Computed values

HSE06 predicts that a random alloy of Cu2.667Ag0.333AsS4 [Pmn21] has a computed energy band gap of 0.95 eV. r2SCAN+rVV10 gives non-crystalline Ti<sub>0.92</sub>La<sub>0.08</sub>O<sub>x</sub> (remark: a learned potential made the glass) a ⟨Z*⟩ of La of 4.59 e, a ⟨Z*⟩ of O of -2.67 e and a ⟨Z*⟩ of Ti of 5.29 e.